crystal	space group	functional	lattice parameter a [Å]	lattice parameter c [Å]	mass per unit volume [g/cm3]	mean nearest-neighbor separation [Å]	experimental value
LiInO2	I41/amd	DFT (PBEsol)	4.327	9.253	5.896	2.168	a = 4.316, c = 9.347 Å (tetragonal, α-LiFeO2 type, X-ray diffraction)